{"compound": "Cu2SnS3", "space_group": "Cc", "method": "GGA-PBEsol", "calculated bandgap energy [eV]": 0.00}
{"compound": "PdNiPt2Zr4", "space_group": "P1", "system": "P1 ordering, 56% unlike pairs", "method": "BEEF-vdW", "calculated bandgap energy [eV]": 0.00}